{"compound": "Pt4S3Se4Te", "space_group": "P3m1, no. 156", "method": "PBE+D3(BJ)", "conventional cell volume [Å³]": 237.2, "number of atoms in the cell": 12}
{"compound": "AlRhRuTi", "space_group": "Imm2, no. 44", "method": "BEEF-vdW", "unit-cell volume (8 atoms) [Å³]": 113.3}
{"compound": "rock-salt YS", "space_group": "Fm-3m", "method": "r2SCAN", "unit-cell volume (8 atoms) [Å³]": 168.8}
{"compound": "Ge2Si5C", "space_group": "Pmm2, no. 25", "method": "PBEsol", "cell volume V [Å³]": 143.9, "number of formula units Z": 1}
{"compound": "Pd2SrAs4", "space_group": "I4/mmm, no. 139", "method": "HSE06", "unit cell volume (Z = 2) [Å³]": 321.7}
{"compound": "AlGaIn2Sb4", "space_group": "Pmm2, no. 25", "method": "PBE+D3(BJ)", "unit cell volume [Å³]": 258.2, "number of formula units Z": 1}
{"compound": "In28Ga3AsO48", "space_group": "P-1", "method": "HSEsol", "unit cell volume [Å³]": 992.0, "number of formula units Z": 1}
{"compound": "KMgZnBO3Br2", "space_group": "R3", "method": "r2SCAN", "unit cell volume (hexagonal axes) [Å³]": 615.4, "number of formula units Z": 3}
{"compound": "Ba4Ru2SO7", "space_group": "C2/m", "method": "r2SCAN+rVV10", "conventional cell volume [Å³]": 453.3, "number of atoms in the cell": 28}
{"compound": "Mo3Te5", "space_group": "P-1, no. 2", "method": "r2SCAN+rVV10", "conventional cell volume [Å³]": 437.4, "number of formula units Z": 2}
{"compound": "ZnAu3Ag7", "space_group": "P3m1, no. 156", "method": "r2SCAN", "unit cell volume (Z = 1) [Å³]": 197.7}
{"compound": "Si3P2", "space_group": "P21/m, no. 11", "method": "r2SCAN", "conventional cell volume [Å³]": 212.1, "number of formula units Z": 2}
{"compound": "cubic perovskite MgAgF3", "space_group": "Pm-3m, no. 221", "method": "r2SCAN", "unit cell volume [Å³]": 59.80, "number of formula units Z": 1, "volume per atom [Å³]": 11.96}
{"compound": "Pd2Fe3Re3", "space_group": "Amm2, no. 38", "method": "PBEsol", "volume of the unit cell [Å³]": 209.7, "number of atoms in the cell": 16}
{"compound": "Al2GdMg", "space_group": "Pnma, no. 62", "method": "PBE+U", "unit cell volume (16 atoms) [Å³]": 352.2}
{"compound": "scheelite-type VYO4", "method": "PBEsol", "unit cell volume (Z = 4) [Å³]": 279.2}
{"compound": "Ga3BNAs3", "space_group": "Pmm2, no. 25", "method": "HISS", "cell volume V (8 atoms) [Å³]": 134.8, "volume per atom [Å³]": 16.85}
{"compound": "LiTiPd2", "space_group": "Fm-3m", "method": "r2SCAN", "unit cell volume [Å³]": 229.9, "number of formula units Z": 4}
{"compound": "SbAl7As8", "space_group": "Pmm2, no. 25", "method": "PBEsol", "unit cell volume [Å³]": 383.6, "number of formula units Z": 1}
{"compound": "SnTaBa2O6", "space_group": "P4/mmm, no. 123", "method": "r2SCAN", "volume of the conventional unit cell [Å³]": 145.2, "number of formula units Z": 1, "volume per atom [Å³]": 14.52}
{"compound": "YbAgS2", "space_group": "I41/amd", "method": "r2SCAN+rVV10", "volume of the unit cell [Å³]": 329.8, "number of atoms in the cell": 16}
{"compound": "C14H12CoN4", "space_group": "C2/c", "method": "r2SCAN+rVV10", "unit cell volume (124 atoms) [Å³]": 1342, "volume per atom [Å³]": 10.82}
{"compound": "Mn3Si", "space_group": "P63/mmc, no. 194", "method": "MACE-MPA-0 (machine-learned potential)", "remark": "not the ground state", "unit-cell volume (8 atoms) [Å³]": 88.32}
{"compound": "TaScCa2O6", "space_group": "P4/mmm, no. 123", "method": "LDA", "cell volume V (Z = 1) [Å³]": 125.0}